DFT results

[r²SCAN+U] Li3Mn2Ga3O8 (Pm, no. 6): total magnetic moment per formula unit = 0.00 μB
[r²SCAN+rVV10] Cd7S6Cl2 (P-4m2): net magnetic moment = 0.00 μB/formula unit